First-principles data

AgCuCo₄ (P4/mmm, no. 123) was studied in WC (remark: another spin order may be lower), where its magnetic moment per formula unit equals 6.37 μB. CsSiF₅ (P2₁2₁2₁, no. 19) was studied in r2SCAN+rVV10, where its magnetic moment per formula unit equals 0.00 μB. MnNi₄O₅ (I4/m, no. 87) was studied in r2SCAN+rVV10, where its total magnetic moment per formula unit equals 0.00 μB. EuRu2SiP (I4mm) was studied in r2SCAN meta-GGA (remark: another spin order may be lower), where its total magnetic moment equals 6.77 μB/formula unit. Within r2SCAN+rVV10, ZrY₂GeTe₆ (Fdd2, no. 43) is found to have a net magnetic moment of 0.00 μB/formula unit. Within r2SCAN+rVV10, InLiH₄ (I4₁/a, no. 88) is found to have a total spin moment of 0.00 μB/formula unit. HfSb (Cmcm, no. 63) was studied in rev-vdW-DF2, where its magnetic moment equals 0.00 μB/formula unit. Within GGA-PBE, Cr₂MnNaO₆ (C2/c, no. 15) is found to have a total magnetic moment per formula unit of 8.0 Bohr magnetons.